Computed values

Compound, Symmetry, Method, Sommerfeld coefficient γ [mJ/(mol K²)]
HfN₂Zr, "R3̄m, No. 166", PBEsol with the coupling to phonons, 4.94
LiSn3Se4, I4/mmm, PBEsol with the coupling to phonons, 13.88
Al₂NY₆, "Fm3̄m, No. 225", PBEsol with the coupling to phonons, 19.39